DFT results

Task: estimate the r²SCAN result for H8 O8 Pt1 Sr2 [P2_1/c, #14].
Answer: highest phonon frequency ω_max 3762 cm⁻¹, centroid of the phonon DOS 900 cm⁻¹, equivalent Debye temperature for the first phonon frequency moment 1726 K, largest frequency gap in the phonon band structure 1674 cm⁻¹, zero-point energy correction 167.3 meV/atom and cV(298 K) 0.535 J/(g K)

Q: What does r2SCAN+rVV10 with HSE06 band edges give for trigonal SnSe2(0001) with a rhombohedral Bi3Se4(0001) overlayer (remark: this method failed a lab check: a barrier's change between two metals on one substrate)?
A: The n-type barrier height is 0.18 eV and the p-type barrier height is 1.09 eV.

Task: estimate the r²SCAN result for C2 Ca1 Ir1 Ru1 [I-4m2, #119].
Answer: number of electrons in occupied 4d states per Ru atom 6.9, band center ε_4d − EF of occupied Ru states -3.37 eV, number of electrons in occupied 5d states per Ir atom 7.4, band center ε_5d − EF of occupied Ir states -4.16 eV, number of electrons in occupied 2p states per C atom 3.3 and band center ε_2p − EF of occupied C states -5.02 eV

Q: What does r2SCAN+rVV10 give for Ba1 P1 [Pbca, #61]?
A: The me* (DOS) is 1.1 mₑ, the effective density of states for electrons at T = 300 K is 3e+19 cm⁻³, the energy separation to the next conduction band is 0.00 eV, the hole effective mass is 1.1 mₑ, the hole density-of-states effective mass is 1.1 mₑ and the hole effective density of states (Nv) at 300 K is 3e+19 cm⁻³.

Q: What does r2SCAN+U give for Cr1 O6 W2 [P3, #143]?
A: The energy above the convex hull is 40 meV/atom and the density ρ is 8.74 g/cm^3.

Task: estimate the PET-MAD-S 1.6 (machine-learned potential) result for Lu6 Se5 [C2/m, #12].
Answer: modulus of rigidity (Hill average) 48.11 GPa, Young's modulus (Voigt–Reuss–Hill average) 120.1 GPa, ν_VRH 0.248, speed of sound (longitudinal, polycrystalline) 3.921 km/s, aggregate shear-wave velocity VS 2.270 km/s and Debye temperature derived from elastic moduli 262.4 K

Q: What does r2SCAN+rVV10 give for hexagonal LiO(11-20) covered by cubic GaN(110)?
A: The work of separation per unit area is 1.78 J m⁻², the closest atomic contact across the interface is 1.94 Å and the interfacial dipole is 2.27 eV.

Task: estimate the r2SCAN+rVV10 result for Cl1 Cs5 F4 [C2/m, #12].
Answer: effective hole mass parallel to b 2.6 mₑ

Task: estimate the r²SCAN result for LaMg2Ga2 [I4/mmm].
Answer: average atomic basin volume of lanthanum from Bader analysis 25.4 Å^3, average atomic basin volume of magnesium from Bader analysis 7.9 Å^3 and average atomic basin volume of gallium from Bader analysis 36.6 Å^3

Task: estimate the r²SCAN result for LaCuTeS [P21/c] (at 300 K).
Answer: frequency ω at which the normalized cumulative κL of 100 nm grains reaches 50% 44 cm⁻¹ and frequency ω at which the normalized cumulative κL of 100 nm grains reaches 90% 120 cm⁻¹

Q: What does r2SCAN+U+rVV10 give for Br5 Mn1 Rb1 Sn1 [C2/c, #15]?
A: The magnitude of the Mn spin magnetic moment with spin-orbit coupling is 4.42 μ_B.

Q: What does r²SCAN give for the (010) surface plane of B3 La1 Mg1 O7 [Cmme, #67] (terminated by a half-occupied layer of LaO over BO)?
A: The specific surface energy is 1.57 J m⁻².

Task: estimate the HSE06 result for O_{i} in a-O0.6La0.4 (mean across sites) (remark: this method failed its lab check; a learned potential made the glass).
Answer: (0/+) level relative to the valence band maximum 0.90 eV, (0/+) level's depth below the conduction band minimum 3.83 eV, (−/0) level relative to the valence band maximum 2.03 eV, (−/0) level's depth below the conduction band minimum 2.70 eV, (2−/−) level relative to the valence band maximum 1.13 eV and (2−/−) level's depth below the conduction band minimum 3.60 eV

Task: estimate the r2SCAN+rVV10 with HSE06 band edges result for Tl(0001) on Si3N4(0001) (β-silicon nitride structure).
Answer: n-type barrier height 3.68 eV

Q: What does HSE06 give for Ir2 Rh1 Ta1 [P4/mmm, #123] (at the lattice parameters of TaRhNi2)?
A: The theoretical E_gap is 0.00 eV.

Q: What does BLYP give for rock-salt EuO?
A: The magnetization M is 3.48 μ_B/atom.
Experimentally, it has a saturation moment per atom of 3.45 μB.

Task: estimate the r²SCAN result for the (001) surface plane of Cs3 In1 O3 [P2_1/c, #14].
Answer: specific surface energy 0.29 J m⁻²

Q: What does r²SCAN give for C1 Ga1 Nb2 [R-3m, #166]?
A: The average partial charge on niobium by Bader partitioning is 1.30 e, the average partial charge on gallium by Bader partitioning is -0.73 e and the average partial charge on carbon by Bader partitioning is -1.87 e.

Q: What does r²SCAN give for N5 W1 Y3 [P-43m, #215]?
A: The formation energy per atom is -1.37 eV per atom.

Q: What does PBEsol give for ordered SnSe0.25Te0.75 [P2/c, #13]?
A: The shortest interatomic distance is 3.009 Å.

Task: estimate the r²SCAN result for monoclinic Bi2O3.
Answer: energy separation between the two highest valence bands 0.00 eV

Task: estimate the r2SCAN+D3(BJ) result for neutral V_{In} (site 2 of 6) in In6 S1 Se8 [Cm, #8] (45-atom supercell) (remark: doubtful: the cells may differ in a second way, such as a distortion that only some of them made, so their differences needn't come from the stated change).
Answer: mean outward relaxation of the nearest neighbours around the defect -0.408 Å

Q: What does r²SCAN give for α-TbB3O6 (remark: 4f levels left out)?
A: The theoretical E_gap is 6.37 eV.

Q: What does r2SCAN+U give for Cu1 Fe2 O4 [Pnma, #62]?
A: The site magnetic moment (max.) is 3.98 μ_B, the μ_0M_s is 0.00 T and the lowest energy among non-FM spin configurations, referenced to FM is -98.8 meV per magnetic atom.
As measured, Cu1 Fe2 O4 (phase not stated) has a saturation magnetisation of 0.17 T (saturation).